Calculated properties

FeTi2O5 (space group Cmcm), start: r²SCAN+U
functional: G0W0 from r2SCAN+U with spin-orbit coupling
G0W0(r2SCAN+U) quasiparticle gap including SOC: 1.20 eV
splitting between majority- and minority-spin conduction band minima (r²SCAN+U+G0W0, SOC included): 0.00 eV